Pd-Pt-Au compound Pd₅PtAu₆ (Immm, no. 71)
functional: DFT-r2SCAN
energy above the ground-state hull: 34 meV atom⁻¹
crystal binding energy relative to isolated atoms: 3.96 eV per atom
DOS at EF: 0.48 per eV per atom
γ_band: 13.7 mJ/(mol K²)
mass per unit volume: 16.33 g/cm³
formation energy per atom including spin-orbit coupling: -0.077 eV per atom

BaSr₃Bi₂O (barium strontium bismuth oxide) (I4mm, no. 107)
functional: r2SCAN+rVV10
CV at 50 K: 89.6 J/(mol K)
CV at 100 K: 135.8 J/(mol K)
CV at 200 K: 161.7 J/(mol K)
CV at 298 K: 168.0 J/(mol K)
CV at 600 K: 172.9 J/(mol K)
CV at 1000 K: 174.3 J/(mol K)